DFT results

compound; symmetry; method; result
Pb3Cl4Br2; P-3m1; LDA; calculated band gap 2.7 eV
Sr2Cu3AuSb4; P-4m2; r²SCAN; "states at the Fermi level per eV per atom of its element (Sr 4d) 0.19; states at the Fermi level per eV per atom of its element (Cu 3d) 0.14; states at the Fermi level per eV per atom of its element (Au 5d) 0.14; states at the Fermi level per eV per atom of its element (Sb 5s) 0.034; states at the Fermi level per eV per atom of its element (Sb 5p) 0.47"